First-principles data

1. triclinic Na₂CeNiF₈ (P1̄): r2SCAN+U ΔE_hull 90 meV/atom, volumetric mass density 4.22 g/cm³
2. monoclinic Na₂Cr(CO₃)(PO₄) (P2₁/m): r2SCAN+U ΔE_hull 4 meV/atom, volumetric mass density 2.86 g/cm³